HSE06 run on amorphous HfSiO4, interstitial C, mean over sites (remark: this method failed its lab check; a learned potential made the glass) finished: transition level (2+/1-) above Ev = 3.48 eV, transition level (2+/1-) below Ec = 2.46 eV, transition level (0/3-) above Ev = 4.28 eV, transition level (0/3-) below Ec = 1.66 eV
r2SCAN with HSE06 band edges run on NaBaPdH₃ in P6₃/mmc, Vac_H finished: donor level (1+/0) above Ev = 1.32 eV, donor level (1+/0) below Ec = 1.02 eV, acceptor level (0/1-) above Ev = 1.86 eV, acceptor level (0/1-) below Ec = 0.48 eV
HSE06 run on zinc-blende Si₀.₅Ge₀.₅, Vac_Si–P_Si complex, long-range-ordered alloy (remark: P_Si–v_Si(+1) can rearrange into a lower defect; P_Si–v_Si can rearrange into a lower defect; at or just beyond a band edge in HSE06) finished: double donor level (2+/1+) above Ev = -0.08 eV, double donor level (2+/1+) below Ec = 1.18 eV
HSE06 run on silver indium tungstate in P2/c, Sr_Ag (remark: further charges may be stable) finished: donor level (1+/0) above Ev = 2.86 eV, donor level (1+/0) below Ec = 0.66 eV
PBE0 run on monoclinic zirconia, Vac_O–Sc_Zr complex finished: double donor level (2+/1+) above Ev = 0.72 eV, donor level (1+/0) above Ev = 4.39 eV, acceptor level (0/1-) above Ev = 4.85 eV
r2SCAN+rVV10 with HSE06 band edges run on InAsSe₃ in Cmc2₁, Mg_In finished: acceptor level (0/1-) above Ev = 0.01 eV, acceptor level (0/1-) below Ec = 1.21 eV
HSE06 run on cubic diamond (carbon), Vac_C–Mg_C complex (remark: Mg_C–v_C(-3) may not be converged; Mg_C–v_C(-4) may not be converged) finished: transition level (3-/4-) above Ev = 5.06 eV, transition level (3-/4-) below Ec = 0.24 eV
r2SCAN with HSE06 band edges run on Ca₃SbBO₃ in P6₃/mmc, F_O (remark: further charges may be stable) finished: transition level (1+/1-) above Ev = 2.38 eV, transition level (1+/1-) below Ec = 0.52 eV
r²SCAN run on α-quartz germanium dioxide in P3₁21, Vac_Ge–P_Ge complex (remark: P_Ge–v_Ge(-3) may not be converged; P_Ge–v_Ge can rearrange into a lower defect) finished: transition level (1-/3-) above Ev = 3.24 eV
HSE06 run on GeSi₂O₆ in C2/c, P_Si finished: transition level (1+/1-) above Ev = 5.14 eV, transition level (1+/1-) below Ec = 1.49 eV
r2SCAN with HSE06 band edges run on Ba₄Nb₂TeO₁₂ in R3m, Hᵢ finished: transition level (1+/1-) above Ev = 2.78 eV, transition level (1+/1-) below Ec = 1.66 eV
r2SCAN with HSE06 band edges run on triclinic CaSi₂O₅, C_O, Wyckoff position 2i (0.07, 0.2, 0.39) (remark: further charges may be stable) finished: acceptor level (0/1-) above Ev = 3.49 eV, acceptor level (0/1-) below Ec = 3.45 eV, double acceptor level (1-/2-) above Ev = 4.28 eV, double acceptor level (1-/2-) below Ec = 2.65 eV
HSE06 run on monoclinic aluminum niobate, Vac_O, Wyckoff position 4i (0.14, 0, 0.03) (remark: further charges may be stable) finished: double donor level (2+/1+) above Ev = 3.99 eV, double donor level (2+/1+) below Ec = 1.13 eV, donor level (1+/0) above Ev = 4.22 eV, donor level (1+/0) below Ec = 0.89 eV, acceptor level (0/1-) above Ev = 4.69 eV, acceptor level (0/1-) below Ec = 0.42 eV
HSE06 run on spinel tin nitride, O_N finished: donor level (1+/0) above Ev = 1.64 eV, donor level (1+/0) below Ec = 0.00 eV
HSE06 run on Ga₄SnO₇ in Pmn2₁, Gaᵢ (remark: further charges may be stable) finished: triple donor level (3+/2+) above Ev = 1.42 eV, triple donor level (3+/2+) below Ec = 2.48 eV, double donor level (2+/1+) above Ev = 2.57 eV, double donor level (2+/1+) below Ec = 1.33 eV
HSE06 run on YAl₇N₈ in Cm, N_Al, Wyckoff 4b, (x, y, z) = (0.25, 0.26, 0.51) (remark: further charges may be stable) finished: triple acceptor level (2-/3-) above Ev = 3.96 eV, triple acceptor level (2-/3-) below Ec = 0.57 eV, transition level (3-/4-) above Ev = 4.31 eV, transition level (3-/4-) below Ec = 0.21 eV
r2SCAN with HSE06 band edges run on ordered W₀.₅Mo₀.₅O₃ in Amm2, Vac_Mo (remark: From another starting structure this defect rearranged the whole cell, so a lower form exists, its energies are upper limits, and its levels may be wrong) finished: double acceptor level (1-/2-) above Ev = 1.49 eV, double acceptor level (1-/2-) below Ec = 1.24 eV, transition level (2-/6-) above Ev = 2.48 eV, transition level (2-/6-) below Ec = 0.25 eV
r2SCAN with HSE06 band edges run on Ba₂VN₃ in Cmce, Er_Ba, crystallographic site 8f, atomic coordinates (0, 0.14, 0.58) (remark: further charges may be stable; 4f levels left out) finished: donor level (1+/0) above Ev = 2.38 eV, donor level (1+/0) below Ec = 0.02 eV
DD-RSH-CAM run on Sn(PF₆)F in P1, O_F, 1a (0.03, 0.95, 0.43) finished: donor level (1+/0) above Ev = 2.45 eV, donor level (1+/0) below Ec = 5.95 eV, acceptor level (0/1-) above Ev = 2.76 eV, acceptor level (0/1-) below Ec = 5.64 eV
r2SCAN+rVV10 with HSE06 band edges run on BiScTe₃ in R3m, Vac_Bi finished: acceptor level (0/1-) above Ev = 0.01 eV, acceptor level (0/1-) below Ec = 1.28 eV, double acceptor level (1-/2-) above Ev = 0.03 eV, double acceptor level (1-/2-) below Ec = 1.26 eV, triple acceptor level (2-/3-) above Ev = 0.07 eV, triple acceptor level (2-/3-) below Ec = 1.22 eV
HSE06 run on cubic yttrium oxide, As_O (remark: further charges may be stable) finished: transition level (3+/1+) above Ev = 2.10 eV, transition level (3+/1+) below Ec = 3.56 eV, transition level (1+/1-) above Ev = 3.45 eV, transition level (1+/1-) below Ec = 2.20 eV
r2SCAN+rVV10 with HSE06 band edges run on SbSe₂ in C2/m, Vac_Se, Wyckoff position 4i (0.41, 0, 0.44) (remark: further charges may be stable) finished: transition level (0/2-) above Ev = 0.79 eV, transition level (0/2-) below Ec = 0.41 eV
DD-RSH-CAM run on Ga2SbSe4 in P4/nnc, Cl on Se's site finished: transition level (1+/1-) above Ev = 2.05 eV, transition level (1+/1-) below Ec = 0.66 eV
r2SCAN+rVV10 with HSE06 band edges run on W7MoSe16 in P-6m2, interstitial Se (remark: further charges may be stable) finished: transition level (0/2-) above Ev = 1.28 eV, transition level (0/2-) below Ec = 0.20 eV